DFT results

r²SCAN predicts that LaScO2Te (space group Cmcm) has an unsigned quadrupole coupling constant (QCC) of Sc of 38.6 MHz, a max. NQR freq. (Sc) of 8.26 MHz, an oxygen electric field gradient (Vzz) of -0.23 ×10²¹ V/m², an asymmetry parameter η of the O EFG tensor of 0.72, an unsigned quadrupole coupling constant (QCC) of O of 0.141 MHz and a max. NQR freq. (O) of 0.039 MHz.